{"formula": "Sr2DyTaO6 (strontium dysprosium tantalum oxide)", "sg": "P21/c", "xc": "r2SCAN+rVV10", "frequency of the lowest-lying optical mode [cm⁻¹]": 83, "highest optical phonon frequency for q → 0 including the nonanalytic term [cm⁻¹]": 810, "combined spectral width of the hyperbolic regions [cm⁻¹]": 198, "lowest IR-active phonon frequency [cm⁻¹]": 90}